crystal & space group & functional & result \\
\hline
Co1 Ge2 Yb1 & Cmcm, orthorhombic & r²SCAN & distance to the convex hull 13 meV atom⁻¹; crystal binding energy relative to isolated atoms 4.13 eV atom⁻¹; density of states at the Fermi level 0.86 per eV per atom; bare Sommerfeld coefficient 8.12 mJ/(mol K²); volumetric mass density 8.94 g/cm³; energy of formation including the spin-orbit interaction -0.516 eV atom⁻¹ \\
B6As & R-3m & r2SCAN, quasi-harmonic to first order, at constant pressure, with the electrons' part, if any & CP (r²SCAN, T = 300 K) 86.8 J/(mol K) \\
tetragonal Y2Ge2O7 & - & r²SCAN & constant-volume heat capacity (Cv, 50 K) 30 J/(mol K); constant-volume heat capacity (Cv, 100 K) 88 J/(mol K); constant-volume heat capacity (Cv, 200 K) 164 J/(mol K); constant-volume heat capacity (Cv, 298 K) 205 J/(mol K); constant-volume heat capacity (Cv, 600 K) 251 J/(mol K); constant-volume heat capacity (Cv, 1000 K) 265 J/(mol K) \\
Ga1 Gd3 Mn1 S7 & P63, hexagonal & r²SCAN & phonon entropy Sph(50 K) 41 J/(mol K); phonon entropy Sph(100 K) 125 J/(mol K); phonon entropy Sph(200 K) 274 J/(mol K); phonon entropy Sph(298 K) 378 J/(mol K); phonon entropy Sph(600 K) 578 J/(mol K); phonon entropy Sph(1000 K) 730 J/(mol K) \\
Al1 Cu2 Fe1 O4 & P-3m1, trigonal & harmonic phonons (r2SCAN+U, with PBEsol+U's Born charges) & largest imaginary phonon frequency (r2SCAN+U, reported as negative, 0 if none) 0 1/cm; highest r2SCAN+U phonon frequency 836 1/cm; average phonon frequency (r2SCAN+U) 368 1/cm; ratio of upper to lower edge of the lowest phonon band gap (r2SCAN+U, 1 if no gap) 1; r2SCAN+U ZPE 68.4 meV atom⁻¹; vibrational contribution to the entropy at T = 298 K from r2SCAN with a Hubbard U correction 154.4 J/(mol K) \\
ordered Hg0.5Cd0.5Te0.5S0.5 & R3m, rhombohedral & r2SCAN+rVV10 & distance to the convex hull 85 meV atom⁻¹; crystal binding energy relative to isolated atoms 2.30 eV atom⁻¹; density of states at the Fermi level 0.006 per eV per atom; bare Sommerfeld coefficient 0.028 mJ/(mol K²); volumetric mass density 6.60 g/cm³; energy of formation including the spin-orbit interaction -0.398 eV atom⁻¹ \\
As4 Co4 Hf1 Zr2 & Pm, monoclinic & r²SCAN & distance to the convex hull 81 meV atom⁻¹; crystal binding energy relative to isolated atoms 5.04 eV atom⁻¹; density of states at the Fermi level 0.37 per eV per atom; bare Sommerfeld coefficient 9.7 mJ/(mol K²); volumetric mass density 8.50 g/cm³; energy of formation including the spin-orbit interaction -0.666 eV atom⁻¹ \\
BaPdZn & P63/mmc & r²SCAN & distance to the convex hull 0.0 meV atom⁻¹; crystal binding energy relative to isolated atoms 3.08 eV atom⁻¹; density of states at the Fermi level 0.49 per eV per atom; bare Sommerfeld coefficient 3.48 mJ/(mol K²); volumetric mass density 6.43 g/cm³ \\
Co3 Fe4 Mn1 & Pmmm, orthorhombic & PBEsol+DMFT & γ 73.088 mJ/(mol K²) \\
AuSn2 with 8 of 16 Sn atoms replaced by Ga & - & r²SCAN & ΔV/V on formation from the elements 2.25 %; formation energy relative to the pure elements -0.164 eV/atom; E(compound) − E(competing phases) 0.035 eV/atom \\
Ca1 Cu5 Ge2 & Immm, orthorhombic & r²SCAN & distance to the convex hull 95 meV atom⁻¹; crystal binding energy relative to isolated atoms 3.83 eV atom⁻¹; density of states at the Fermi level 0.35 per eV per atom; bare Sommerfeld coefficient 6.72 mJ/(mol K²); volumetric mass density 6.79 g/cm³ \\
Cu2 Ga1 Zn1 & Pmmn, orthorhombic & r²SCAN & distance to the convex hull 23 meV atom⁻¹; crystal binding energy relative to isolated atoms 3.12 eV atom⁻¹; density of states at the Fermi level 0.22 per eV per atom; bare Sommerfeld coefficient 2.04 mJ/(mol K²); volumetric mass density 8.51 g/cm³ \\